First-principles data

| formula | symmetry | system | method | remark | result |
|---|---|---|---|---|---|
| WC-type TaN | - | negative charge carriers (e⁻) | HSE06 + spin-orbit coupling | - | S at carrier concentration 1e+18 cm⁻³ and T = 300 K 0 uV/K; S at carrier concentration 1e+19 cm⁻³ and T = 300 K -20 uV/K; S at carrier concentration 1e+20 cm⁻³ and T = 300 K -105 uV/K; S at carrier concentration 1e+21 cm⁻³ and T = 300 K -38 uV/K |
| monoclinic Y2ScAlO6 | P2_1/c | negative charge carriers (e⁻) | r²SCAN + spin-orbit coupling | - | S at carrier concentration 1e+18 cm⁻³ and T = 300 K -542 uV/K; S at carrier concentration 1e+19 cm⁻³ and T = 300 K -346 uV/K; S at carrier concentration 1e+20 cm⁻³ and T = 300 K -164 uV/K; S at carrier concentration 1e+21 cm⁻³ and T = 300 K -42 uV/K |
| rhombohedral InAl(BO3)2 | R-3 | negative charge carriers (e⁻) | r²SCAN + spin-orbit coupling | - | S at carrier concentration 1e+18 cm⁻³ and T = 300 K -436 uV/K; S at carrier concentration 1e+19 cm⁻³ and T = 300 K -243 uV/K; S at carrier concentration 1e+20 cm⁻³ and T = 300 K -86 uV/K; S at carrier concentration 1e+21 cm⁻³ and T = 300 K -21 uV/K |
| tetragonal CaAg2SnS4 | I-42m | negative charge carriers (e⁻) | HSE06 + spin-orbit coupling | - | S at carrier concentration 1e+18 cm⁻³ and T = 300 K -329 uV/K; S at carrier concentration 1e+19 cm⁻³ and T = 300 K -149 uV/K; S at carrier concentration 1e+20 cm⁻³ and T = 300 K -42 uV/K |
| rhombohedral Bi6O8S | R-3 | p-type conduction | HSE06 + spin-orbit coupling | - | S at carrier concentration 1e+18 cm⁻³ and T = 300 K 663 uV/K; S at carrier concentration 1e+19 cm⁻³ and T = 300 K 466 uV/K; S at carrier concentration 1e+20 cm⁻³ and T = 300 K 280 uV/K; S at carrier concentration 1e+21 cm⁻³ and T = 300 K 122 uV/K |
| tetragonal BaSrAg2S2F2 | P4mm | p-type conduction | HSE06 + spin-orbit coupling | - | S at carrier concentration 1e+18 cm⁻³ and T = 300 K 634 uV/K; S at carrier concentration 1e+19 cm⁻³ and T = 300 K 436 uV/K; S at carrier concentration 1e+20 cm⁻³ and T = 300 K 240 uV/K; S at carrier concentration 1e+21 cm⁻³ and T = 300 K 63 uV/K |
| GaBF4 | Pnma | electrons | HSE06 + spin-orbit coupling | - | S at carrier concentration 1e+18 cm⁻³ and T = 300 K -535 uV/K; S at carrier concentration 1e+19 cm⁻³ and T = 300 K -339 uV/K; S at carrier concentration 1e+20 cm⁻³ and T = 300 K -156 uV/K; S at carrier concentration 1e+21 cm⁻³ and T = 300 K -53 uV/K |
| tetragonal Ba3In2O6 | I4/mmm | p-type conduction | HSE06 + spin-orbit coupling | - | S at carrier concentration 1e+18 cm⁻³ and T = 300 K 567 uV/K; S at carrier concentration 1e+19 cm⁻³ and T = 300 K 370 uV/K; S at carrier concentration 1e+20 cm⁻³ and T = 300 K 178 uV/K; S at carrier concentration 1e+21 cm⁻³ and T = 300 K 40 uV/K |
| tetragonal CaYAlO4 | I4mm | negative charge carriers (e⁻) | HSE06 + spin-orbit coupling | - | S at carrier concentration 1e+18 cm⁻³ and T = 300 K -425 uV/K; S at carrier concentration 1e+19 cm⁻³ and T = 300 K -232 uV/K; S at carrier concentration 1e+20 cm⁻³ and T = 300 K -78 uV/K |
| cubic NaAsF6 | Fm-3m | p-type conduction | r²SCAN + spin-orbit coupling | The holes are so heavy that they may hop rather than move in bands, which the calculation assumes | S at carrier concentration 1e+18 cm⁻³ and T = 300 K 852 uV/K; S at carrier concentration 1e+19 cm⁻³ and T = 300 K 654 uV/K; S at carrier concentration 1e+20 cm⁻³ and T = 300 K 455 uV/K; S at carrier concentration 1e+21 cm⁻³ and T = 300 K 256 uV/K |
| orthorhombic K2LiAlP2 | Ibam | p-type conduction | r²SCAN + spin-orbit coupling | - | S at carrier concentration 1e+18 cm⁻³ and T = 300 K 617 uV/K; S at carrier concentration 1e+19 cm⁻³ and T = 300 K 419 uV/K; S at carrier concentration 1e+20 cm⁻³ and T = 300 K 221 uV/K; S at carrier concentration 1e+21 cm⁻³ and T = 300 K 50 uV/K |
| triclinic RbSbBrF3 | P-1 | p-type conduction | r²SCAN + spin-orbit coupling | The holes are so heavy that they may hop rather than move in bands, which the calculation assumes | S at carrier concentration 1e+18 cm⁻³ and T = 300 K 739 uV/K; S at carrier concentration 1e+19 cm⁻³ and T = 300 K 541 uV/K; S at carrier concentration 1e+20 cm⁻³ and T = 300 K 342 uV/K; S at carrier concentration 1e+21 cm⁻³ and T = 300 K 137 uV/K |